Computed values

We ran r2SCAN on Pt<sub>4</sub>Cu<sub>3</sub>Au<sub>12</sub> (P6<sub>3</sub>/m, No. 176) and found that its unit cell volume is 616.7 Å³ and its number of formula units Z is 2. We ran mBEEF on HfAgGa (P-6m2) and found that its unit cell volume is 52.15 Å³, its number of atoms in the cell is 3 and its volume per atom is 17.38 Å³. When V<sub>12</sub>Co<sub>3</sub>Pd (Fm-3, No. 202) is calculated with MACE-MPA-0 (machine-learned potential), the unit cell volume (64 atoms) is 812.9 Å³. We ran r2SCAN on lead(II) molybdate (Pmn2<sub>1</sub>, No. 31) and found that its unit cell volume is 198.2 Å³ and its number of atoms in the cell is 12. We ran r2SCAN on Zr<sub>25</sub>Pd<sub>3</sub>Ge<sub>12</sub> (I4/mcm, No. 140) and found that its unit cell volume is 3162 Å³, its number of formula units Z is 4 and its volume per atom is 19.76 Å³. We ran r²SCAN+U on RbGdNiO3 (Cmcm) and found that its unit cell volume (Z = 4) is 417.1 Å³ and its volume per atom is 17.38 Å³. We ran PBE on GdAuSi (P6<sub>3</sub>/mmc, No. 194) and found that its unit cell volume (6 atoms) is 128.3 Å³. When urea phase IV (CH<sub>4</sub>N<sub>2</sub>O) is calculated with PBEsol+D3, the unit cell volume is 120.2 Å³, the number of formula units Z is 2 and the volume per atom is 7.513 Å³. We ran AM05 on B1 silver(I) bromide and found that its unit cell volume (8 atoms) is 188.1 Å³. We ran r2SCAN on Fe<sub>3</sub>Pd<sub>4</sub>Ni<sub>2</sub> (C2/m, No. 12) and found that its unit cell volume (Z = 2) is 237.7 Å³. We ran MS1 on mercury tetraborate (Cmcm, No. 63) and found that its unit cell volume is 405.5 Å³ and its number of formula units Z is 4. We ran r²SCAN+rVV10 on BAlAsSb (Pmm2, No. 25) and found that its unit cell volume (4 atoms) is 82.80 Å³ and its volume per atom is 20.70 Å³. We ran PBE on TaNbSi (P4/mbm) and found that its unit cell volume is 196.0 Å³ and its number of atoms in the cell is 12. When RbKAuAs (Ama2, No. 40) is calculated with PET-MAD-S 1.6 (machine-learned potential), the unit cell volume (Z = 4) is 500.8 Å³. We ran PET-OMat-S (machine-learned potential) on CaRu<sub>2</sub>GeP (I4mm, No. 107) and found that its unit cell volume (10 atoms) is 172.6 Å³. When B20 PtAl (P213) is calculated with TPSS, the unit cell volume is 117.2 Å³, the number of formula units Z is 4 and the volume per atom is 14.65 Å³.